Task: estimate the DFT (PBEsol) result for Ag$_4$Ta [C2/m, no. 12].
Answer: conventional cell volume 166.5 Å³ and number of formula units Z 2

Task: estimate the DFT (PBE) result for MgOHF [Pnma, no. 62].
Answer: unit cell volume (16 atoms) 151.4 Å³

Q: What does optB86b-vdW give for ZnSe?
A: The cell volume V is 184.2 Å³ and the number of formula units Z is 4.

Q: What does DFT-LDA give for YRb$_3$I$_6$ [R-3, no. 148]?
A: The unit-cell volume (hexagonal axes) is 1337 Å³ and the number of formula units Z is 3.

Task: estimate the DFT-LDA result for HCrO$_2$ [Cmcm, no. 63].
Answer: unit cell volume (16 atoms) 129.8 Å³

Task: estimate the r2SCAN meta-GGA result for SnAu$_4$Sb [P1, no. 1].
Answer: unit-cell volume 134.0 Å³ and number of atoms in the cell 6

Task: estimate the r2SCAN meta-GGA result for double perovskite OsLa$_2$NaO$_6$.
Answer: volume of the unit cell (Z = 2) 269.2 Å³

Task: estimate the optB88-vdW result for MoTa [Pm-3m, no. 221].
Answer: volume of the conventional unit cell (Z = 1) 33.65 Å³ and volume per atom 16.82 Å³

Task: estimate the DFT (PBEsol) result for InAlGa2AsP3 [Cm, monoclinic].
Answer: cell volume 352.2 Å³, number of atoms in the cell 16 and volume per atom 22.01 Å³

Task: estimate the PET-OMat-S (machine-learned potential) result for Ni$_7$Mn [Im-3m, no. 229].
Answer: conventional cell volume 177.5 Å³, number of formula units Z 2 and volume per atom 11.10 Å³

Task: estimate the PBE+D4 result for hawleyite (CdS).
Answer: conventional cell volume 204.6 Å³, number of atoms in the cell 8 and volume per atom 25.58 Å³

Task: estimate the MS-B86bl result for Al4W5 [P-3m1].
Answer: unit cell volume 138.0 Å³ and number of formula units Z 1

Task: estimate the r2SCAN+D3(BJ)-ATM+SOC result for fcc Ar [Fm-3m, no. 225].
Answer: unit-cell volume (4 atoms) 149.4 Å³

Task: estimate the r2SCAN meta-GGA result for Pd$_2$OHF$_3$ [P2$_1$, no. 4].
Answer: unit cell volume 166.5 Å³, number of atoms in the cell 14 and volume per atom 11.89 Å³

Task: estimate the rVV10 result for scheelite-type HfGeO$_4$.
Answer: unit-cell volume 258.5 Å³ and number of formula units Z 4

Task: estimate the r2SCAN meta-GGA result for Sn$_5$Cu$_3$Sr$_2$ [Ibam, no. 72].
Answer: volume of the conventional unit cell 948.8 Å³ and number of atoms in the cell 40